Calculated properties

According to r2SCAN, CoAs6Te2 (P-62m) has a unit cell volume of 193.8 Å³ and a number of formula units Z of 1.
At the HSE06 level, Ir6InAl (P4/mmm) shows a unit cell volume (8 atoms) of 116.8 Å³.
At the r2SCAN level, TiNbC2 (#166) shows a cell volume (hexagonal axes, Z = 3) of 128.5 Å³.
According to r2SCAN, GaSi2P (#25) has a volume of the unit cell of 242.6 Å³ and a number of formula units Z of 3.
According to PBEsol, MgCdGe2P4 (#82) has a unit cell volume of 352.4 Å³ and a number of formula units Z of 2.
At the PBE level, RuVO3 (#161) (remark: not the ground state) shows a unit-cell volume (hexagonal axes, Z = 6) of 302.4 Å³ and a volume per atom of 10.08 Å³.
At the r2SCAN level, CaGa3 (#194) shows a cell volume V (Z = 2) of 164.9 Å³.
At the PET-MAD-S 1.6 (machine-learned potential) level, ordered Hf0.5Ti0.5Nb4 (#65) shows a conventional cell volume (20 atoms) of 369.5 Å³.
According to MACE-MPA-0 (machine-learned potential), Ga2SbAs (Cm) has a volume of the conventional unit cell of 427.8 Å³ and a number of formula units Z of 4.
At the r2SCAN level, BaSrMn3As4 (#38) shows a volume of the unit cell (72 atoms) of 1703 Å³ and a volume per atom of 23.65 Å³.
According to r²SCAN+D4, AcBr3 (actinium bromide) (#194) has a cell volume of 326.6 Å³ and a number of atoms in the cell of 8.
According to PBEsol, LiTcP (#129) has a unit cell volume (6 atoms) of 90.96 Å³ and a volume per atom of 15.16 Å³.
At the PET-MAD-S 1.6 (machine-learned potential) level, ZnTiF6 (zinc hexafluorotitanate) (#12) shows a unit-cell volume of 216.6 Å³, a number of atoms in the cell of 16 and a volume per atom of 13.53 Å³.
At the r2SCAN level, HfTi7 (Fm-3m) shows a cell volume of 578.2 Å³ and a number of formula units Z of 4.
At the HSE06 level, ordered Ga0.75Al0.25P0.5As0.5 (#6) shows a unit-cell volume of 172.4 Å³, a number of atoms in the cell of 8 and a volume per atom of 21.55 Å³.
At the r²SCAN+rVV10 level, TlAl4As3S2 (I41md) shows a conventional cell volume of 943.6 Å³ and a number of formula units Z of 4.
According to PBEsol, Mg4BiSbP2O12 (#38) has a cell volume V (40 atoms) of 488.3 Å³.
At the r²SCAN+D3(BJ) level, LaTiNO2 (#24) shows a conventional cell volume of 243.3 Å³ and a number of atoms in the cell of 20.
According to PET-OMat-S (machine-learned potential), ZrCuSiP (P4/nmm) has a cell volume V of 122.1 Å³ and a number of formula units Z of 2.
At the SevenNet-0 (machine-learned potential) level, Li2TaVO6 (R3) shows a unit cell volume (hexagonal axes) of 309.3 Å³ and a number of formula units Z of 3.
At the r2SCAN level, cubic distrontium silicide (#225) shows a cell volume V of 444.6 Å³ and a number of formula units Z of 4.
According to r²SCANh, Ba16MoTe7O40 (#2) has a unit cell volume of 1008 Å³ and a number of formula units Z of 1.
According to vdW-DF2, BaSiTeO6 (#188) has a conventional cell volume of 268.0 Å³ and a number of atoms in the cell of 18.
At the r2SCAN level, Au6In5Bi (#155) shows a volume of the unit cell (hexagonal axes, 36 atoms) of 824.9 Å³.
At the r2SCAN level, Th2Tl3 (#83) shows a unit cell volume of 289.7 Å³, a number of formula units Z of 2 and a volume per atom of 28.97 Å³.
At the MACE-MPA-0 (machine-learned potential) level, Mn3FeCo4 (#25) shows a conventional cell volume of 85.84 Å³ and a number of formula units Z of 1.
According to MACE-MPA-0 (machine-learned potential), Ti2PdCoSi4 (#6) has a unit cell volume (Z = 1) of 116.7 Å³.
At the r2SCAN level, BaSrTi2N4 (#99) shows a unit cell volume of 122.1 Å³ and a number of formula units Z of 1.
At the r²SCAN+U+rVV10 level, Na2CuBr4 (#12) shows a unit-cell volume (14 atoms) of 379.4 Å³ and a volume per atom of 27.10 Å³.
At the WC level, NaF (P63/mmc) shows a unit cell volume of 60.77 Å³ and a number of atoms in the cell of 4.
According to r²SCAN+D3(BJ), ordered TiI2.5Br0.5 (#38) has a volume of the unit cell of 554.3 Å³, a number of atoms in the cell of 16 and a volume per atom of 34.65 Å³.
At the AM05 level, MoGaSb (#107) shows a unit cell volume (Z = 2) of 102.5 Å³.